Compound & Symmetry & Method & Magnetic moment [μB per formula unit] \\
\hline
Y3H2S2 & R-3m & DFT-r2SCAN & 0.00 \\